First-principles data

Calculations on Ca2AgAl7 [P4mm] with DFT (r2SCAN) yield a cell volume of 206.0 Å³ and a number of formula units Z of 1. Calculations on Ti [Im-3m] with DFT (PBE) yield a unit cell volume (2 atoms) of 34.37 Å³. Calculations on Hf<sub>2</sub>N<sub>2</sub>S [No. 71] with DFT (PBEsol) yield a unit-cell volume (Z = 2) of 161.9 Å³. Calculations on HgBe<sub>3</sub>Te<sub>4</sub> [No. 38] with hybrid DFT (HSE06) yield a conventional cell volume of 406.8 Å³ and a number of atoms in the cell of 16. With DFT (PBEsol), we obtain for BaZnO2 [P3121] a conventional cell volume (12 atoms) of 198.1 Å³. Calculations on CdAg<sub>2</sub>S<sub>2</sub> [No. 164] with PET-OMat-S (machine-learned potential) yield a unit cell volume (Z = 1) of 102.0 Å³. Calculations on NbAsBr [No. 156] with rev-vdW-DF2 yield a cell volume of 67.65 Å³ and a number of atoms in the cell of 3. Calculations on Mg<sub>2</sub>GdNi<sub>9</sub> [No. 166] with PET-OMat-S (machine-learned potential) yield a cell volume (hexagonal axes) of 479.9 Å³, a number of atoms in the cell of 36 and a volume per atom of 13.33 Å³.